crystal, symmetry, theory, result
magnesium indium antimonide Mg₈In₂Sb, "C2/m, monoclinic", r²SCAN, "unscreened Drude plasma energy 6.05 eV; minimum principal-axis bare plasma energy ħω_p,min 5.69 eV; lowest plasmon energy 11.90 eV; quasi-static Q_LSPR (−ε1/ε2) at 633 nm 1.1; total solar absorptance of an opaque surface 19 %; luminous transmittance of a 10 nm thick film 16 %"
zirconium(I) chloride, "P3̄m1, trigonal", r2SCAN+rVV10, "unscreened Drude plasma energy 2.27 eV; minimum principal-axis bare plasma energy ħω_p,min 0.15 eV; lowest plasmon energy 6.62 eV; total solar absorptance of an opaque surface 59 %; luminous transmittance of a 10 nm thick film 34 %; width of the hyperbolic region 0.11 eV"
intermetallic BaAgAuGa₂, "Imm2, orthorhombic", r²SCAN, "unscreened Drude plasma energy 4.40 eV; minimum principal-axis bare plasma energy ħω_p,min 4.19 eV; lowest plasmon energy 10.94 eV; quasi-static Q_LSPR (−ε1/ε2) at 633 nm 0.56; total solar absorptance of an opaque surface 38 %; luminous transmittance of a 10 nm thick film 27 %"
intermetallic PtAg₄, "R3̄m, rhombohedral", r²SCAN, "unscreened Drude plasma energy 7.54 eV; minimum principal-axis bare plasma energy ħω_p,min 6.24 eV; quasi-static Q_LSPR (−ε1/ε2) at 633 nm 1.9; total solar absorptance of an opaque surface 21 %; luminous transmittance of a 10 nm thick film 43 %; width of the hyperbolic region 0.00 eV"